DFT results

- RuHf₂ (P4/mmm): DFT (PBEsol) lowest q = 0 optical phonon frequency ν_opt (minus sign if imaginary) 65.98 1/cm